{"formula": "AlFe₂V", "sg": "Fm3̄m", "case": "evaluated at temperature T = 300 K", "xc": "DFT-r2SCAN", "phonon frequency below which 50% of the heat is carried for a grain size of 100 nm [cm^-1]": 217, "phonon frequency below which 90% of the heat is carried for a grain size of 100 nm [cm^-1]": 309}
{"formula": "Ac2PH2Br", "sg": "P-3m1", "xc": "DFT-r2SCAN", "effective mass of electrons in the (001) plane [m0]": 0.38, "c-axis electron effective mass [m0]": 0.47}
{"formula": "Ga₃HgTi₄", "sg": "I4/mmm", "xc": "DFT-HSE06", "calculated energy band gap [eV]": 0.00}
{"formula": "CSi₁₀Sn₅", "sg": "P3m1", "xc": "GFN1-xTB (tight binding)", "atomic volume [Å^3/atom]": 23.1}
{"formula": "La2SiO4(CN2)", "sg": "P21/c", "case": "at 300 K", "xc": "DFT-r2SCAN", "lattice thermal conductivity κL in the a direction [W/m·K]": 1.4, "phonon thermal conductivity along b [W/m·K]": 1.4, "LTC along the c-axis [W/m·K]": 1.3}
{"formula": "Ir₃Si₇", "sg": "Im3̄m", "xc": "r²SCAN shifted to the HSE06 gap", "n(0)": 4.31, "high-frequency dielectric constant": 18.5, "real refractive index (589 nm)": 4.62, "lowest photon energy with direct absorption coefficient α_dir ≥ 1 μm⁻¹ [eV]": 1.00, "calculated optical absorption onset relative to Eg [eV]": 0.22, "lowest photon energy with direct absorption coefficient α_dir ≥ 10 μm⁻¹ [eV]": 1.68}
{"formula": "BePd₆Sb₂", "sg": "P6̄2m", "xc": "DFT-r2SCAN", "ε2^inter(0.5 eV)": 78, "ε2^inter(0.75 eV)": 28, "ε2^inter(1 eV)": 39, "ε2^inter(1.25 eV)": 27, "ε2^inter(1.5 eV)": 26, "ε2^inter(2 eV)": 17}
{"formula": "Ba₂CuGa₃Pt₄", "sg": "P4̄m2", "xc": "DFT-r2SCAN", "ωp [eV]": 4.31, "root-mean-square Fermi velocity [×10⁵ m/s]": 5.79, "figure of merit ρ0λ [×10⁻¹⁶ Ω m²]": 16.2, "ħω_p,min [eV]": 2.77, "maximum plasma energy ħω_p [eV]": 4.91, "resistivity × MFP along the best axis [×10⁻¹⁶ Ω m²]": 12.7}
{"formula": "Cl₆CsIn₂Y", "sg": "R3", "xc": "r²SCAN+rVV10", "n(Cs 5p) per atom summed over filled states": 6.0, "band center ε_5p − E_VBM of occupied Cs states [eV]": -7.20, "n(Y 4d) per atom summed over filled states": 1.6, "n(In 5s) per atom summed over filled states": 1.9, "band center ε_5s − E_VBM of occupied In states [eV]": -1.88, "n(In 5p) per atom summed over filled states": 0.8}
{"formula": "Cr₄Ir₅Zn", "sg": "P4/mmm", "case": "Mössbauer hyperfine parameters of 193Ir", "xc": "DFT-r2SCAN", "⟨δ⟩ relative to Ir metal [mm/s]": 0.89}
{"formula": "Mg₄NiO₅", "sg": "C2/m", "xc": "DFT-r2SCAN", "magnetic moment [Bohr magnetons per atom]": 0.20}
{"formula": "CaF₆LuRb", "sg": "P6̄", "xc": "DFT-r2SCAN", "CBM effective mass [m0]": 0.56}
{"formula": "AgCuGeHgTe₄", "sg": "I4̄", "case": "(112) face, top layer Te, then Te, Te, Te and AgCuHgGe", "xc": "r²SCAN+rVV10", "work function [eV]": 5.70}
{"formula": "PSnSr", "sg": "P2₁/m", "xc": "MACE-MPA-0 (machine-learned potential)", "highest Γ-point phonon frequency of the simulation cell [cm^-1]": 260.8}
{"formula": "FeGaMn₂", "sg": "Fm3̄m", "xc": "DFT-r2SCAN", "n(Mn 3d) per atom summed over filled states": 5.7, "centroid of the occupied Mn 3d PDOS (EF = 0) [eV]": -2.61, "n(Fe 3d) per atom summed over filled states": 6.8, "centroid of the occupied Fe 3d PDOS (EF = 0) [eV]": -2.43, "n(Ga 4s) per atom summed over filled states": 1.3, "centroid of the occupied Ga 4s PDOS (EF = 0) [eV]": -7.42}
{"formula": "amorphous Ta72Ga17Hf11 oxide", "xc": "r²SCAN+rVV10", "remark": "a learned potential made the glass", "Born effective charge averaged over Ga atoms [e]": 3.37, "Born effective charge averaged over Hf atoms [e]": 5.39, "Born effective charge averaged over O atoms [e]": -2.37, "Born effective charge averaged over Ta atoms [e]": 5.88}
{"formula": "BiMg₄NSb", "sg": "Cmcm", "xc": "DFT-r2SCAN", "ρλ along the worst axis [×10⁻¹⁶ Ω m²]": 31.6}
{"formula": "LaScSe₃", "sg": "P2₁/m", "xc": "DFT-r2SCAN", "E_f [eV/atom]": -2.08}
{"formula": "CuOTl", "sg": "P2₁/m", "xc": "DFT-PBEsol", "DOS near EF (about ±0.4 eV) [states/eV per atom]": 0.168}
{"formula": "AlGeMo", "sg": "I4mm", "xc": "RPA@r²SCAN", "E_f [eV/atom]": -0.21}
{"formula": "LaPtSb", "sg": "P63/mmc", "xc": "r²SCAN+rVV10", "absolute value of the nuclear quadrupole coupling constant of antimony [MHz]": 193, "maximum antimony nuclear quadrupole resonance (NQR) frequency [MHz]": 58.0}
{"formula": "ordered Mg₀.₇₅Zn₀.₂₅Br₂", "sg": "R3̄m", "xc": "r²SCAN + spin-orbit coupling", "spin-orbit-induced spin splitting in the valence band [meV]": 0.00, "spin-splitting coefficient αVB [eV Å]": 0.00, "spin-orbit-induced spin splitting in the conduction band [meV]": 0.00, "linear spin-splitting coefficient of the conduction band [eV Å]": 0.00}
{"formula": "D03 Ta₃W", "case": "evaluated at temperature T = 600 K", "xc": "DFT-r2SCAN", "median phonon mean free path for heat conduction [nm]": 36, "median vg (heat carriers) [km/s]": 2.0, "median lifetime of the phonons responsible for heat conduction [ps]": 16}
{"formula": "AgMgInSe3", "sg": "C2221", "xc": "r²SCAN+rVV10", "shear modulus G [GPa]": 14, "Young's modulus E [GPa]": 38}